Calculations on 1L-InSe in contact with thallium (10-10) with r2SCAN+rVV10 yield a work of adhesion W_adh for rigid separation of 0.365 J/m², an interlayer spacing at the contact of 2.866 Å, a contact work function of 3.677 eV and a vacuum level shift on adding the 2D layer of 0.525 eV.
Calculations on amorphous Si24.7Ca10.9B6.3O35.5N22.7 with r2SCAN+rVV10 (remark: a learned potential made the glass) yield a harmonic heat capacity at 100 K of 0.258 J/(g K), a harmonic heat capacity at 150 K of 0.409 J/(g K), a harmonic heat capacity at 200 K of 0.536 J/(g K), a harmonic heat capacity at 250 K of 0.642 J/(g K), a harmonic heat capacity at room temperature of 0.730 J/(g K) and a harmonic heat capacity at 400 K of 0.862 J/(g K).
Calculations on Ba5Ru2O9Br2 [P63/mmc, #194] with r²SCAN yield a stiffness coefficient c11 of 103 GPa, a stiffness coefficient c12 of 35.2 GPa, a stiffness coefficient c13 of 26.2 GPa, a stiffness coefficient c33 of 84.6 GPa and a stiffness coefficient c44 of 13.4 GPa.
Calculations on LaCeAg2O2Se2 [P4mm, #99] with r²SCAN yield a n(Ag 4d) per atom summed over filled states of 9.8, a VBM-referenced center of mass of the occupied Ag 4d partial DOS of -5.25 eV, a n(La 5d) per atom summed over filled states of 1.3, a VBM-referenced center of mass of the occupied La 5d partial DOS of -4.85 eV, a n(La 4f) per atom summed over filled states of 0.2 and a VBM-referenced center of mass of the occupied La 4f partial DOS of -3.97 eV.